Calculated properties

Calculations on S on F's site in BaSr2AlO4F (I4/mcm) with r2SCAN with HSE06 band edges yield a zero-phonon energy for electron capture at a centre of charge 0 of 5.09 eV, an E<sub>rel</sub> (e⁻ capture at q = 0) of 0.76 eV, an average phonon energy ⟨ħω⟩ for electron trapping at a defect of charge 0 of 47 meV, a lower-bound estimate of the Huang–Rhys parameter S for electron trapping in charge state 0 of 16.1, a classical electron capture barrier ΔE<sub>b</sub> (initial charge 0) of 6.17 eV and an E<sub>em</sub> (radiative e⁻ capture, initial charge 0) of 4.33 eV.
Calculations on interstitial Ta in AgTaO3 (R-3c) with r2SCAN with HSE06 band edges yield a ZPL energy for hole capture by the +4 charge state of 2.87 eV, a Franck-Condon shift d<sub>FC</sub> for capture of a hole by a center of charge +4 of 0.66 eV, a mean phonon energy of the q → q + 1 hole-capture transition with q = +4 of 50 meV, a lower limit on the Huang–Rhys factor for hole capture by a center of charge +4 of 13.2, a classical nonradiative hole-trapping barrier (defect charge +4 before capture) of 1.83 eV and a peak photon energy emitted if hole capture by the +4 charge state is radiative of 2.20 eV.
With r2SCAN+rVV10 with HSE06 band edges, we obtain for F on Te's site in HgZn2Te3 (Cc) (site 4a at 0.14 0.09 0.39) a ZPL energy for hole capture by the 0 charge state of 1.13 eV, a mean phonon energy of the q → q + 1 hole-capture transition with q = 0 of 8 meV and a classical nonradiative hole-trapping barrier (defect charge 0 before capture) of 0.02 eV.
With r2SCAN with HSE06 band edges, we obtain for a titanium dopant on an aluminum site in ABW-type RbAlSiO<sub>4</sub> a ZPL energy for hole capture by the 0 charge state of 4.52 eV, a Franck-Condon shift d<sub>FC</sub> for capture of a hole by a center of charge 0 of 1.61 eV, a mean phonon energy of the q → q + 1 hole-capture transition with q = 0 of 81 meV, a classical nonradiative hole-trapping barrier (defect charge 0 before capture) of 1.31 eV, a peak photon energy emitted if hole capture by the 0 charge state is radiative of 2.91 eV and a luminescence band width at 300 K for capture of a hole by the defect with charge 0 of 0.89 eV.
Calculations on interstitial ruthenium in lithium magnesium ruthenium hydride (LiMg<sub>2</sub>RuH<sub>7</sub>) (P6<sub>3</sub>/mmc) with r2SCAN with HSE06 band edges yield a ZPL energy for hole capture by the +1 charge state of 2.79 eV, a Franck-Condon shift d<sub>FC</sub> for capture of a hole by a center of charge +1 of 0.77 eV, a mean phonon energy of the q → q + 1 hole-capture transition with q = +1 of 132 meV, a classical nonradiative hole-trapping barrier (defect charge +1 before capture) of 1.33 eV, a peak photon energy emitted if hole capture by the +1 charge state is radiative of 2.02 eV and a luminescence band width at 300 K for capture of a hole by the defect with charge +1 of 0.75 eV.
With r2SCAN+rVV10 with HSE06 band edges, we obtain for a lead dopant on a bismuth site in bismuthyl iodate (Pca2<sub>1</sub>) (remark: further charges may be stable) a zero-phonon energy for electron capture at a centre of charge 0 of 2.46 eV, an E<sub>rel</sub> (e⁻ capture at q = 0) of 0.87 eV, an average phonon energy ⟨ħω⟩ for electron trapping at a defect of charge 0 of 54 meV, a lower-bound estimate of the Huang–Rhys parameter S for electron trapping in charge state 0 of 16.0 and an E<sub>em</sub> (radiative e⁻ capture, initial charge 0) of 1.59 eV.
With r2SCAN with HSE06 band edges, we obtain for a nitrogen dopant on an oxygen site in calcium gallium oxide (Ca<sub>5</sub>Ga<sub>6</sub>O<sub>14</sub>) (Cmc2<sub>1</sub>) (Wyckoff site 8b, x = 0.13, y = 0.12, z = 0.38) (remark: further charges may be stable) a ZPL energy for hole capture by the -1 charge state of 2.57 eV, a Franck-Condon shift d<sub>FC</sub> for capture of a hole by a center of charge -1 of 1.10 eV, a mean phonon energy of the q → q + 1 hole-capture transition with q = -1 of 50 meV, a lower limit on the Huang–Rhys factor for hole capture by a center of charge -1 of 22.1, a classical nonradiative hole-trapping barrier (defect charge -1 before capture) of 0.49 eV and a peak photon energy emitted if hole capture by the -1 charge state is radiative of 1.47 eV.
With r2SCAN with HSE06 band edges, we obtain for a phosphorus dopant on a silicon site in Ca<sub>2</sub>SiB<sub>2</sub>O<sub>7</sub> (P-42<sub>1</sub>m) a ZPL energy for hole capture by the -2 charge state of 6.80 eV, a Franck-Condon shift d<sub>FC</sub> for capture of a hole by a center of charge -2 of 2.18 eV, a mean phonon energy of the q → q + 1 hole-capture transition with q = -2 of 60 meV, a lower limit on the Huang–Rhys factor for hole capture by a center of charge -2 of 36.5, a classical nonradiative hole-trapping barrier (defect charge -2 before capture) of 2.46 eV and a peak photon energy emitted if hole capture by the -2 charge state is radiative of 4.62 eV.
With r2SCAN with HSE06 band edges, we obtain for a germanium dopant on a boron site in silver(I) orthoborate (R-3c) a zero-phonon energy for electron capture at a centre of charge +1 of 1.16 eV, an E<sub>rel</sub> (e⁻ capture at q = +1) of 0.40 eV, an average phonon energy ⟨ħω⟩ for electron trapping at a defect of charge +1 of 50 meV, a lower-bound estimate of the Huang–Rhys parameter S for electron trapping in charge state +1 of 7.9, a classical electron capture barrier ΔE<sub>b</sub> (initial charge +1) of 0.37 eV and an E<sub>em</sub> (radiative e⁻ capture, initial charge +1) of 0.76 eV.
With r2SCAN with HSE06 band edges, we obtain for a gallium-on-silver antisite in tetragonal silver gallium disulfide (remark: further charges may be stable) a ZPL energy for hole capture by the 0 charge state of 1.41 eV, a Franck-Condon shift d<sub>FC</sub> for capture of a hole by a center of charge 0 of 0.63 eV, a mean phonon energy of the q → q + 1 hole-capture transition with q = 0 of 24 meV, a lower limit on the Huang–Rhys factor for hole capture by a center of charge 0 of 26.4, a classical nonradiative hole-trapping barrier (defect charge 0 before capture) of 0.24 eV and a peak photon energy emitted if hole capture by the 0 charge state is radiative of 0.78 eV.
With r2SCAN with HSE06 band edges, we obtain for a fluorine dopant on an oxygen site in barium tin oxide (BaSn<sub>2</sub>O<sub>3</sub>) (C2/c) (Wyckoff 4e, x = 0, y = 0.63, z = 0.25) a ZPL energy for hole capture by the -1 charge state of 1.01 eV and a Franck-Condon shift d<sub>FC</sub> for capture of a hole by a center of charge -1 of 0.76 eV.
With r2SCAN+rVV10 with HSE06 band edges, we obtain for a vacant hydrogen site in C<sub>6</sub>H<sub>6</sub>AgNO<sub>3</sub>S (P2<sub>1</sub>/c) (Wyckoff 4e, x = 0.13, y = -0.01, z = 0.61) (remark: further charges may be stable) a zero-phonon energy for electron capture at a centre of charge 0 of 1.83 eV, an E<sub>rel</sub> (e⁻ capture at q = 0) of 0.39 eV, an average phonon energy ⟨ħω⟩ for electron trapping at a defect of charge 0 of 89 meV, a classical electron capture barrier ΔE<sub>b</sub> (initial charge 0) of 1.36 eV, an E<sub>em</sub> (radiative e⁻ capture, initial charge 0) of 1.45 eV and an emission FWHM at 300 K for electron capture in charge state 0 of 0.45 eV.
Calculations on Mg on In's site in InAl7N8 (Cm) with DD-RSH-CAM (remark: further charges may be stable) yield a zero-phonon energy for electron capture at a centre of charge 0 of 4.05 eV, an E<sub>rel</sub> (e⁻ capture at q = 0) of 0.85 eV, an average phonon energy ⟨ħω⟩ for electron trapping at a defect of charge 0 of 71 meV, a lower-bound estimate of the Huang–Rhys parameter S for electron trapping in charge state 0 of 12.0, a classical electron capture barrier ΔE<sub>b</sub> (initial charge 0) of 3.00 eV and an E<sub>em</sub> (radiative e⁻ capture, initial charge 0) of 3.20 eV.
With r2SCAN with HSE06 band edges, we obtain for an iron dopant on a magnesium site in orthorhombic magnesium germanium nitride (Pna2<sub>1</sub>) a ZPL energy for hole capture by the 0 charge state of 2.26 eV, a Franck-Condon shift d<sub>FC</sub> for capture of a hole by a center of charge 0 of 0.46 eV, a mean phonon energy of the q → q + 1 hole-capture transition with q = 0 of 74 meV, a lower limit on the Huang–Rhys factor for hole capture by a center of charge 0 of 6.1, a classical nonradiative hole-trapping barrier (defect charge 0 before capture) of 1.78 eV and a peak photon energy emitted if hole capture by the 0 charge state is radiative of 1.80 eV.
Calculations on interstitial nitrogen in beta-niobium(V) oxynitride with r2SCAN with HSE06 band edges (remark: further charges may be stable) yield a zero-phonon energy for electron capture at a centre of charge 0 of 1.52 eV, an E<sub>rel</sub> (e⁻ capture at q = 0) of 0.59 eV, an average phonon energy ⟨ħω⟩ for electron trapping at a defect of charge 0 of 74 meV, a lower-bound estimate of the Huang–Rhys parameter S for electron trapping in charge state 0 of 8.0, a classical electron capture barrier ΔE<sub>b</sub> (initial charge 0) of 0.37 eV and an E<sub>em</sub> (radiative e⁻ capture, initial charge 0) of 0.93 eV.
With r2SCAN with HSE06 band edges, we obtain for a tantalum-on-zinc antisite in trirutile zinc tantalate a ZPL energy for hole capture by the +2 charge state of 3.65 eV, a Franck-Condon shift d<sub>FC</sub> for capture of a hole by a center of charge +2 of 1.07 eV, a mean phonon energy of the q → q + 1 hole-capture transition with q = +2 of 71 meV, a lower limit on the Huang–Rhys factor for hole capture by a center of charge +2 of 15.1, a classical nonradiative hole-trapping barrier (defect charge +2 before capture) of 1.55 eV and a peak photon energy emitted if hole capture by the +2 charge state is radiative of 2.58 eV.